First-principles data

Ir₂GaGe in No. 14, superlattice, 2/2 stacking
functional: PET-OMat-S (machine-learned potential)
arithmetic mean of the Voigt and Reuss shear moduli: 62.19 GPa
E_Hill: 166.5 GPa
Voigt-Reuss-Hill Poisson ratio ν_VRH: 0.339
longitudinal acoustic velocity (polycrystalline average): 4.254 km s⁻¹
polycrystalline transverse sound velocity: 2.100 km s⁻¹
Debye characteristic temperature from elastic data: 281.5 K